compound  symmetry  method  remark  result
monoclinic OsRuFe2P4  Pm, No. 6  HSE06  doubtful  volume of the unit cell 97.48 Å³; number of formula units Z 1
tetragonal Fe3Co2Ni3  P4mm, No. 99  EAM (force field)  -  volume of the unit cell (Z = 1) 89.78 Å³
MgHfZrIn  P2/m  HSE06  -  volume of the unit cell 86.34 Å³; number of atoms in the cell 4
monoclinic SrLaTcN4  P21/c, No. 14  r²SCAN+rVV10  -  volume of the unit cell (Z = 4) 438.8 Å³; volume per atom 15.67 Å³
MgHg2Zn2Se5  Imm2  PBEsol  -  volume of the unit cell 511.6 Å³; number of formula units Z 2; volume per atom 25.58 Å³
cubic FeNiS2  Fd-3m, No. 227  PET-OMat-S (machine-learned potential)  -  volume of the unit cell (64 atoms) 880.2 Å³
trigonal Mg4V2O9  P-3c1, No. 165  r²SCAN+U  -  volume of the unit cell (30 atoms) 297.3 Å³
BaCuTeF  P4/nmm  r²SCAN+D3(BJ)  -  volume of the unit cell (8 atoms) 180.6 Å³; volume per atom 22.57 Å³
RhSn  P63/mmc  CHGNet 0.3.0 (machine-learned potential)  -  volume of the unit cell 78.29 Å³; number of formula units Z 2
rhombohedral ordered Mg0.8Zn0.2S  R3m, No. 160  PBEsol  -  volume of the unit cell (hexagonal axes, 30 atoms) 655.2 Å³; volume per atom 21.84 Å³
triclinic Ni2MoO5  P-1, No. 2  r²SCAN+U  -  volume of the unit cell 669.4 Å³; number of formula units Z 8
rhombohedral RbLi2Sb  R3m, No. 160  WC  -  volume of the unit cell (hexagonal axes, Z = 3) 386.1 Å³
tetragonal Sc4Co5Al  P4/mmm, No. 123  r2SCAN  -  volume of the unit cell 146.8 Å³; number of formula units Z 1
rhombohedral Hf9Ta7N24  R-3, No. 148  r2SCAN  -  volume of the unit cell (hexagonal axes) 1466 Å³; number of formula units Z 3
Y3NiAl4  Im-3m  r2SCAN  -  volume of the unit cell 338.0 Å³; number of formula units Z 2; volume per atom 21.13 Å³
BaAl  Pm-3m  r2SCAN  -  volume of the unit cell (2 atoms) 72.14 Å³; volume per atom 36.07 Å³